r2SCAN+rVV10 with HSE06 band edges run on F-43m ZnS(100) on top of I4/mmm Ca4Sb2O(001) finished: valence offset (film less substrate) = -1.88 eV, conduction offset (film less substrate) = 0.16 eV
r2SCAN+rVV10 with HSE06 band edges run on Pnnm OsAs2(010) on Pm-3m CsCl(110) finished: valence offset (film less substrate) = 1.29 eV, conduction offset (film less substrate) = -4.05 eV
r2SCAN+rVV10 with HSE06 band edges run on P63mc ZnO(11-20) on top of I-42d AgGaTe2(101) finished: valence offset (film less substrate) = -2.23 eV, conduction offset (film less substrate) = -0.77 eV
r2SCAN+rVV10 run on I-42d AgGaTe2(103) on top of I-42d CuInTe2(103), coincidence cell 2 (remark: not checked against measurements) finished: valence offset (film less substrate) = -0.28 eV, conduction offset (film less substrate) = 0.05 eV